Within DFT-HSE06, the N 1s photoelectron line of RbMn(CN)3 (space group P21/c, monoclinic) is found to have a binding energy with respect to the top of the valence band of 396.50 eV.
The S 2p core level of Ag2CdGeS4 (space group Pmn21) (reference: 2H-TaS2, in space group 194) was studied in DFT-r2SCAN, where its binding energy with respect to the top of the valence band equals 161.49 eV, its core-level shift equals 0.68 eV, its initial-state contribution to the binding energy shift equals 0.17 eV and its final-state part of the XPS binding energy shift equals 0.51 eV.
Within DFT-r2SCAN, the Al 2p photoelectron line of C54 RuAl2 (reference: aluminium, in space group 225) is found to have a binding energy with respect to the top of the valence band of 72.56 eV, a core-level shift of -0.14 eV, an initial-state contribution to the binding energy shift of -0.63 eV and a final-state part of the XPS binding energy shift of 0.49 eV.
Within DFT-r2SCAN, the S 2p photoelectron line of VS (space group Cmcm, orthorhombic) (reference: 2H-TaS2, in space group 194) is found to have a binding energy with respect to the top of the valence band of 162.21 eV, a core-level shift of 1.40 eV, an initial-state contribution to the binding energy shift of 0.83 eV and a final-state part of the XPS binding energy shift of 0.56 eV.